Computed values

Task: estimate the r2SCAN with HSE06 band edges result for S on F's site in Ca4Si2O7F2 in P21/c (site 4e at 0.43 0.51 0.6).
Answer: zero-phonon line for electron capture in charge state 0 4.21 eV, reorganization energy for electron capture by the q = 0 defect 1.27 eV, ⟨ħω⟩ (e⁻ capture, initial q = 0) 53 meV, lower limit on the Huang–Rhys factor for electron capture by a center of charge 0 24.0 and luminescence band maximum for radiative capture of an electron by the defect with charge 0 2.94 eV

Task: estimate the r²SCAN result for Sc5Ni4Ga intermetallic in #123.
Answer: Sc 3d PDOS at EF (states/eV/Sc atom) 0.55, Ni 3d PDOS at EF (states/eV/Ni atom) 0.49, Ga 4s PDOS at EF (states/eV/Ga atom) 0.025 and Ga 4p PDOS at EF (states/eV/Ga atom) 0.27

Q: What does r2SCAN + SOC give for CB electrons in CuPt2S4 (copper platinum sulfide) in #10 (remark: The undoped crystal's own electrons and holes change the coefficient by 10 μV/K or more up to 10¹⁹ per cm³ at 600 K and up to 10²⁰ at 900 K, and the second set's often at heavier doping and lower temperature too. Those values hang on the gap, and on giving electrons and holes the same relaxation time. r2SCAN usually makes a gap too narrow. HSE06 gives these bands a gap of 0.98 eV)?
A: The Seebeck coefficient S at T = 600 K and doping concentration 1e+18 cm⁻³ is -204 μV K⁻¹, the Seebeck coefficient S at T = 600 K and doping concentration 1e+19 cm⁻³ is -369 μV K⁻¹, the Seebeck coefficient S at T = 600 K and doping concentration 1e+20 cm⁻³ is -232 μV K⁻¹ and the Seebeck coefficient S at T = 600 K and doping concentration 1e+21 cm⁻³ is -101 μV K⁻¹.

Task: estimate the r2SCAN+rVV10 result for the (110) facet of YScAl intermetallic in #63.
Answer: specific surface energy 1.43 J/m^2